Simulation summary

HSE06 run on Cs2InSbCl6 (space group Fm-3m) finished: unit-cell volume (Z = 4) = 1448 Å³
r2SCAN+U run on CoCuAs2O7 (space group No. 1) finished: unit cell volume = 131.9 Å³, number of formula units Z = 1, volume per atom = 11.99 Å³
PET-OMat-S (machine-learned potential) run on Ca-Ir-Ru compound CaIrRu (space group No. 74) finished: unit cell volume (12 atoms) = 216.5 Å³
optB88-vdW run on 1T-HfSe2 finished: cell volume = 77.06 Å³, number of formula units Z = 1
PBEsol run on MgHgIn4S8 (space group F-43m) finished: volume of the unit cell = 1266 Å³, number of formula units Z = 4
PBEsol+D3(BJ) run on potassium thallium germanide (KTlGe) (space group No. 187) finished: conventional cell volume (3 atoms) = 92.08 Å³
r2SCAN run on Rb2U3HfO12 (space group R-3m) finished: cell volume (hexagonal axes, 54 atoms) = 1000 Å³
r2SCAN+rVV10 run on KAg (space group R-3m) finished: volume of the unit cell (hexagonal axes) = 488.8 Å³, number of formula units Z = 6, volume per atom = 40.73 Å³
r2SCAN run on silver niobium sulfide (Ag3NbS4) (space group No. 31) finished: unit cell volume = 374.6 Å³, number of formula units Z = 2
SevenNet-l3i5 (machine-learned potential) run on Zr5CN4 (space group No. 139) finished: unit cell volume = 249.7 Å³, number of atoms in the cell = 20
SCAN+rVV10 run on beryllium tin antimonide (BeSnSb2) (space group No. 122) finished: unit cell volume (16 atoms) = 444.6 Å³
PET-OMat-S (machine-learned potential) run on Mo5Ge3 (space group I4/mcm) finished: unit cell volume (32 atoms) = 488.4 Å³
r2SCAN run on strontium yttrium magnesium oxide (SrYMg30O32) (space group No. 123) finished: unit-cell volume = 634.2 Å³, number of atoms in the cell = 64
r2SCAN+rVV10 run on rubidium sodium bromide (RbNa4Br5) (space group No. 82) finished: conventional cell volume = 745.0 Å³, number of formula units Z = 2
r2SCANh run on AuCN (space group No. 183) finished: unit cell volume = 52.98 Å³, number of atoms in the cell = 3, volume per atom = 17.66 Å³
PBEsol run on pyrochlore La2Ti2O7 (space group Fd-3m) finished: volume of the unit cell = 1114 Å³, number of atoms in the cell = 88, volume per atom = 12.66 Å³